Within DFT-PBEsol, CsK3Ag2Sb2 [Pm] is found to have a unit cell volume of 280.3 Å³ and a number of formula units Z of 1.
Ba3WSe6 [Fm-3m] was studied in PET-MAD-S 1.6 (machine-learned potential), where its unit cell volume (Z = 4) equals 1310 Å³.
Within DFT-r2SCAN, Ag3VO4 [I-42m] is found to have a unit cell volume (Z = 2) of 242.7 Å³ and a volume per atom of 15.17 Å³.
Hg4Ga4SSe7 [P3m1] was studied in r²SCAN+D3(BJ), where its unit cell volume equals 396.7 Å³ and its number of formula units Z equals 1.
Within GFN1-xTB (tight binding), Si5C [I-4m2] is found to have a unit cell volume (12 atoms) of 214.3 Å³.
HfZr2Zn3 [P4/mmm] was studied in SOGGA, where its unit cell volume (Z = 1) equals 105.2 Å³ and its volume per atom equals 17.53 Å³.
HgZn3STe3 [Amm2] was studied in DFT-r2SCAN, where its unit cell volume (16 atoms) equals 444.9 Å³.
Within DFT-r2SCAN, HfSb2O6 [P3] is found to have a unit cell volume (Z = 1) of 124.1 Å³.